Computed values

ScFeGa2 (Cmcm) was studied in r²SCAN+SOC, where its orbital moments (spins along c, Fe) equals 0.066 μB.
FeRu4Ir4 (I4/mmm, No. 139) was studied in r²SCAN+SOC, where its orbital moments (spins along c, Fe) equals 0.089 μB, its orbital moments (spins along c, Ru) equals 0.006 μB, its orbital moments (spins along a, Fe) equals 0.090 μB and its orbital moments (spins along a, Ru) equals 0.008 μB.
CsMnHP3O10 (C2) was studied in r²SCAN+SOC, where its orbital moments (spins along [0.21 0 1], Mn) equals -0.029 μB.
Within r²SCAN+SOC, NiRh8 (I4/mmm, No. 139) is found to have an orbital moments (spins along c, Ni) of 0.042 μB.
Within r²SCAN+SOC, Mn2TiGe (Fm-3m) is found to have an orbital moments (spins along a, Mn) of 0.009 μB and an orbital moments (spins along a, Ti) of -0.013 μB.
WMnCoIr (Pmmm, No. 47) was studied in r²SCAN+SOC, where its orbital moments (spins along c, Co) equals 0.066 μB.
V2Fe2Au (P4/mbm, No. 127) was studied in r²SCAN+SOC, where its orbital moments (spins along c, V) equals -0.025 μB and its orbital moments (spins along a, V) equals -0.024 μB.
MnNi2Rh (P4/mmm, No. 123) was studied in r²SCAN+SOC, where its orbital moments (spins along c, Ni) equals 0.037 μB.
Ni5Pt4Au (P4/mmm, No. 123) was studied in r²SCAN+SOC, where its orbital moments (spins along c, Au) equals 0.009 μB and its orbital moments (spins along a, Au) equals 0.021 μB.
Within r²SCAN+SOC, Cr2SeSCl2 (Pmm2, No. 25) is found to have an orbital moments (spins along a, Se) of 0.004 μB.
Within r²SCAN+SOC, VRhSi (Pnma, No. 62) is found to have an orbital moments (spins along a, V) of -0.012 μB.
TaNb2VTe8 (R3m, No. 160) was studied in r²SCAN+SOC, where its orbital moments (spins along c, Ta) equals -0.035 μB and its orbital moments (spins along c, V) equals -0.010 μB.